Within r²SCAN, Zr3Ni4As4 in I-42m is found to have a zz component of the Ni electric-field-gradient tensor in its principal axis system of -2.37 ×10²¹ V/m², a η_Q(Ni) of 0.33, a magnitude of the Ni quadrupole coupling constant of 9.28 MHz and a highest-frequency Ni NQR line of 4.72 MHz.

Within r2SCAN+U, NaLi2UCl6 in R3 is found to have a zz component of the Na electric-field-gradient tensor in its principal axis system of 0.199 ×10²¹ V/m², a η_Q(Na) of 0.00, a magnitude of the Na quadrupole coupling constant of 0.501 MHz and a highest-frequency Na NQR line of 0.251 MHz.

The (001) surface of Cd2GeSiAs4 in I-4 (ending in half a plane of CdGe over 2 As, from the bulk band edges) was studied in r2SCAN+rVV10, where its surface EA equals 4.21 eV.

GaBiAg2S4 in I-4 (constrained to the Ag2BiGaSe4 lattice) was studied in MACE-MPA-0 (machine-learned potential) (remark: without LO-TO splitting), where its highest optical phonon frequency at Γ equals 258 cm^-1.

Within r²SCAN, a film of PdPb2 on Si (110) is found to have an interfacial energy per unit area (γ_int) of 0.56 J/m^2.

Within r2SCAN with spin–orbit coupling, Cd3SiO5 in P4/nmm is found to have a σ/τ at zero doping and T = 900 K of 0.00081 ×10¹⁸ per Ω m s.

Rh4Si3Sb in Pm was studied in r²SCAN, where its reflectivity at 450 nm equals 50 %, its reflectivity at 550 nm equals 49 %, its reflectivity at 633 nm equals 48 % and its reflectivity at 650 nm equals 47 %.

C8H6Br2Cu2N4 in P21/c was studied in HSE, where its calculated energy gap equals 1.68 eV.